Simulation summary

PBE predicts that TaMnFe₄ in P6₃mc, No. 186 (remark: another spin order may be lower) has a magnetic moment of 8.14 μB/formula unit.